Calculations on MgCdSSe(100) (Pmn21) (6.2 Å thick film) with BLYP yield a surface ionization potential (IP) of 5.7 eV.
Calculations on the (021) surface of Zr3WC4 (Cmmm) with DFT-r2SCAN yield a surface energy γ of 1.5 J/m^2.
Calculations on CsNpVI6 (P312) with r2SCAN+U yield a distance between the nearest vanadium and iodine atoms of 2.91 Å, a distance between the nearest neptunium and iodine atoms of 3.13 Å and a distance between the nearest cesium and iodine atoms of 3.87 Å.
With DFT-r2SCAN, we obtain for Ba2Mg12Si7 (P-3) an electron effective mass for density of states calculations of 1.4 m_0, a conduction-band effective DOS at 300 K of 4.1e+19 per cm³, an energy separation to the next conduction band of 0.22 eV, an effective mass (holes) of 0.68 m_0, a density of states effective mass of holes of 0.89 m_0 and an effective density of states in the valence band at 300 K of 2.1e+19 per cm³.
Calculations on ErCmS3 (Cmcm) with DFT-r2SCAN yield a volume of 23 Å3/atom.
Calculations on Fr2LiMoF6 (Fm-3m) with r2SCAN+U yield a site-averaged Mo spin moment (incl. induced contributions) of 3 μ_B.
With r2SCAN with HSE06 band edges, we obtain for O vacancy in 2H-CuAlO2 (P63/mmc) (remark: further charges may be stable) a ZPL position for electron capture by a center of charge +1 of 2.40 eV, a relaxation energy for electron capture in charge state +1 of 0.57 eV, an average phonon energy for electron capture in charge state +1 of 56 meV, a lower-bound Huang-Rhys factor for capture of an electron by the defect with charge +1 of 10.2, a classical electron capture barrier ΔE_b (initial charge +1) of 1.47 eV and a PL peak position for radiative electron capture by the +1 charge state of 1.83 eV.
Calculations on Na2Mg2SbP (P4mm) (1/1 superlattice) with DFT-PBEsol yield an electron effective mass of 0.20 m_0.
Calculations on C4H6FN3Zn (I-42d) with r2SCAN+rVV10 and r2SCAN yield a dominant Raman mode frequency of 3030 cm-1, a % of total integrated Raman intensity in the dominant peak of 28, a scattering efficiency of the most intense Raman band of 140 ×10⁻⁹ per cm per sr, a spectrally integrated Raman efficiency (all bands) of 500 ×10⁻⁹ per cm per sr and an average ion-clamped dielectric constant of 2.59.
Calculations on SrPd3O6 (Cmmm) with DFT-r2SCAN yield an E_form of -1.1 eV/atom.
Calculations on GeTe2 (I4/mmm) (keeping the SnTe2 lattice) with r2SCAN+rVV10 yield a density of electronic states g(E) within roughly 0.2 eV on either side of the Fermi level of 0.433 states/eV per atom.
Calculations on Na4BaBi2 (R-3m) with r2SCAN+rVV10 yield an electron effective mass of 0.09 m_0.
Calculations on Ni2Pt (Cmcm) with DFT-r2SCAN yield a G of 92.2 GPa, a modulus of elasticity of 244 GPa, a ν of 0.32, a density ρ of 14.1 g/cm³, a bulk modulus of 229 GPa and an A^U of 0.51.
Calculations on Si22B56O8H14 glass (mass density 1.694 g cm⁻³) with r2SCAN+rVV10 (remark: a learned potential made the glass) yield a p of -2.4 GPa.
With MS2, we obtain for Ru2MnGe (Fm-3m) (remark: in its own antiferromagnetic order) a magnetization M of 0.0 μB/atom.
With HSEsol, we obtain for CdAlAsSe (R3m) (keeping the ZnAlAsSe lattice) a calculated bandgap of 2.5 eV.
Calculations on Pr2CrO6 (C2/c) with DFT-HSE06 (remark: 4f levels left out) yield a calculated direct gap E_g^dir of 3.10 eV.
Calculations on Sr2Ag2Sn (P4/mbm) with DFT-r2SCAN yield a lightness (L*) of 78, a CIE 1976 a* coordinate of 5, a CIELAB yellow-blue coordinate b* of 4 and a metric chroma C*_ab of 7.
With DFT-r2SCAN, we obtain for InSbS4(010) (Imma) (a half layer of SbS2 termination above S) a vertical relaxation of surface antimony (negative towards the centre of the slab) of 0.29 Å.
Calculations on Ba5Bi3(0001) (P63/mcm) (a half layer of Ba termination above Ba3Bi3) with r2SCAN+rVV10 yield a vertical relaxation of surface barium (negative towards the centre of the slab) of -0.10 Å.
With DFT-r2SCAN, we obtain for TaCrNi (Amm2) a mean Bader atomic volume of tantalum of 15.4 Å^3, a mean Bader atomic volume of chromium of 11.9 Å^3 and a mean Bader atomic volume of nickel of 12.9 Å^3.
Calculations on KV5Se8 (Cm) with DFT-r2SCAN yield an effective mass of conduction electrons along a direction inclined 10° to the reciprocal lattice vector a* of 1.9 m_0, an electron m* at 10° relative to the c axis of 2.8 m_0 and a conduction-band effective mass along b of 7.8 m_0.
With DFT-r2SCAN, we obtain for SrIrSn2Ge (I4mm) a total DOS at the Fermi energy calculated with SOC of 0.39 per eV per atom.
With r2SCAN + SOC, we obtain for FeNiIr2 (I-4m2) a magnetic polarization J (spin only) of 0.90 T.